DFT results

Compound; Space group; Theory; Bulk elastic modulus [GPa]
CuSi2BS6; I-42d; r²SCAN; 60
SrZn5; Pnma; r²SCAN; 63
rocksaline WMgN2; -; r²SCAN+rVV10; 284
HfMg2Se4; Cmmm, No. 65; r²SCAN+rVV10; 51
In2Pt9Y; P4/mmm, No. 123; r²SCAN; 207
NiTi2Ge2; C2/m, No. 12; r²SCAN; 154
Pt5Hg2Al; P4/mmm; r²SCAN; 187
Ir3Zn2Ga2; R-3m; r²SCAN; 188
HgAsP; R3m; MACE-MPA-0 (machine-learned potential); 21
C2H16N4O18P2U2; P-1, No. 2; r²SCAN+rVV10; 29
Li8In3; R-3m; r²SCAN; 26
PtTiBa2O6; Fm-3m, No. 225; PET-OMAD-S (machine-learned potential); 175